Simulation summary

r²SCAN predicts that IrSi$_{2}$ in No. 225 (using the CoSi$_{2}$ cell parameters) has a mean nearest-neighbour (NN) spacing of 2.301 angstrom and an average distance from the Ir site to its 8 nearest neighbors of 2.301 angstrom.

rVV10 predicts that C$_{8}$H$_{9}$NSe in No. 2 (+1.5% biaxial (001) strain at constant perpendicular cell length) has a mean nearest-neighbour (NN) spacing of 1.160 angstrom, a shortest N–X distance (X in the first shell) of 1.040 angstrom and a longest N bond length in the first coordination shell of 1.040 angstrom.

PBEsol predicts that the (11-20) surface of Fe3Ni5 in R3m (3.7 Å film) has a mean nearest-neighbour (NN) spacing of 2.329 angstrom, a film thickness measured between the outermost atomic centers of 2.477 angstrom and a minimum interatomic distance of 2.249 angstrom.

r²SCAN predicts that Sr$_{4}$MgSe$_{5}$ in No. 166 (using the Ca$_{4}$MgSe$_{5}$ cell parameters) has a mean nearest-neighbour (NN) spacing of 2.902 angstrom and an average distance from the Sr site to its 6 nearest neighbors of 2.971 angstrom.